Computed values

- rhombohedral Li2PtC6 (R-3m, no. 166): hybrid DFT (HSE06) computed E_gap 4.6 eV